Computed values

VPt$_{2}$Se$_{4}$Te$_{2}$ (P$\bar{3}$m1)
functional: PBE+D3(BJ)
unit cell volume: 194.5 Å³
number of formula units Z: 1

YSc$_{3}$InN$_{5}$ (R3m)
functional: DFT-LDA
unit cell volume (hexagonal axes, 30 atoms): 353.4 Å³

Hf$_{2}$Te (C2/m)
functional: r2SCAN meta-GGA
unit cell volume (Z = 24): 1996 Å³

Sc$_{4}$BiSb$_{3}$S$_{4}$ (I4mm)
functional: r2SCAN+SOC
unit cell volume (24 atoms): 553.8 Å³
volume per atom: 23.07 Å³

zincblende zinc(II) sulfide
functional: DFT (PBE)
unit cell volume (Z = 4): 161.3 Å³

MgEr$_{2}$ (I4/mmm)
functional: DFT (PBEsol)
unit cell volume (6 atoms): 173.0 Å³

YSc$_{3}$AlN$_{5}$ (Cm)
functional: DFT (PBEsol)
unit cell volume: 226.6 Å³
number of atoms in the cell: 20

Ag$_{7}$Cu(P$_{2}$O$_{7}$)$_{4}$ (C2)
functional: r2SCAN meta-GGA
unit cell volume (Z = 2): 1091 Å³
volume per atom: 12.40 Å³

indium orthotantalate (C2/m)
functional: MACE-MPA-0 (machine-learned potential)
unit cell volume (24 atoms): 354.3 Å³

Ni4InSn2Sb (I4/mmm)
functional: SOGGA11
unit cell volume: 306.1 Å³
number of formula units Z: 2

La$_{2}$SnSe (R$\bar{3}$m)
functional: r2SCAN+rVV10
unit cell volume (hexagonal axes, 12 atoms): 383.9 Å³

VFe$_{5}$S$_{8}$ (Pm)
functional: PET-OMat-S (machine-learned potential)
unit cell volume (Z = 1): 221.3 Å³

GdYbAl$_{2}$O$_{6}$ (P$\bar{3}$m1)
functional: MACE-MPA-0 (machine-learned potential)
unit cell volume (10 atoms): 122.3 Å³

Ag3Cu3NbTa (P4mm, no. 99)
functional: HSE06 hybrid DFT
unit cell volume: 122.4 Å³
number of atoms in the cell: 8

Sn$_{2}$GePb$_{5}$ (P3m1)
functional: r2SCAN meta-GGA
unit cell volume: 301.6 Å³
number of atoms in the cell: 8

MoRuAs2 (P21/m)
functional: r2SCAN meta-GGA
unit cell volume: 126.6 Å³
number of formula units Z: 2

TiSi2 (Fm-3m)
functional: DFT (PBE)
unit cell volume: 210.6 Å³
number of formula units Z: 4
volume per atom: 17.55 Å³

Ag$_{2}$Hg (P6/mmm)
functional: DFT (PBE)
unit cell volume (3 atoms): 58.94 Å³

La$_{2}$LuAg (I4/mmm)
functional: r2SCAN meta-GGA
unit cell volume: 476.1 Å³
number of formula units Z: 4

Cd$_{5}$SSe$_{3}$Te (I4mm)
functional: PET-OMAD-S (machine-learned potential)
unit cell volume: 458.5 Å³
number of atoms in the cell: 20

V$_{5}$Pd (Cmmm)
functional: r2SCAN meta-GGA
unit cell volume: 162.8 Å³
number of formula units Z: 2

CaPd$_{2}$Cu (I4/mmm)
functional: r2SCAN meta-GGA
unit cell volume: 133.3 Å³
number of formula units Z: 2

FeBSe$_{3}$ (C2/m)
functional: r2SCAN+rVV10
unit cell volume: 367.2 Å³
number of formula units Z: 4
volume per atom: 18.36 Å³

Sr$_{7}$Pd$_{4}$ (C2/m)
functional: r2SCAN meta-GGA
unit cell volume: 1422 Å³
number of formula units Z: 4

PbP (I4mm)
functional: r2SCAN meta-GGA
unit cell volume: 100.7 Å³
number of formula units Z: 2
volume per atom: 25.17 Å³

CrNi$_{2}$Al (Pm$\bar{3}$m)
functional: r2SCAN meta-GGA
remark: not the ground state
unit cell volume: 193.7 Å³
number of atoms in the cell: 16
volume per atom: 12.11 Å³

Pr10H3(SeH)3Se12 (P63/m)
functional: r2SCAN meta-GGA
unit cell volume (62 atoms): 1425 Å³

YWF$_{6}$ (Fm$\bar{3}$m)
functional: HSE06 hybrid DFT
unit cell volume: 595.7 Å³
number of atoms in the cell: 32
volume per atom: 18.62 Å³

ScIrCuSn (F$\bar{4}$3m)
functional: r2SCAN meta-GGA
unit cell volume (16 atoms): 264.3 Å³
volume per atom: 16.52 Å³

α-dysprosium sesquisulfide
functional: r2SCAN meta-GGA
unit cell volume (20 atoms): 428.8 Å³

Ga$_{3}$NO$_{3}$ (P6$_{3}$/m)
functional: PET-MAD-S 1.6 (machine-learned potential)
unit cell volume (14 atoms): 182.3 Å³

Au2HgSnS3Te (Cm)
functional: DFT (PBEsol)
unit cell volume (16 atoms): 409.1 Å³
volume per atom: 25.57 Å³